Simulation summary

Task: estimate the PET-OMAD-S (machine-learned potential) result for TlRb2NaF6 [R-3].
Answer: unit cell volume (hexagonal axes, 30 atoms) 517.0 Å³

Task: estimate the r2SCAN+U result for InCeCs2Br6 [Pmmn].
Answer: unit cell volume 896.4 Å³ and number of formula units Z 2

Q: What does r2SCAN+rVV10 give for MnCoCsS3 [C222_1]?
A: The cell volume V (24 atoms) is 594.5 Å³.

Q: What does MACE-MPA-0+D3(BJ) (machine-learned potential) give for Al2In3Sb5 [I-4m2]?
A: The cell volume V is 644.4 Å³, the number of formula units Z is 2 and the volume per atom is 32.22 Å³.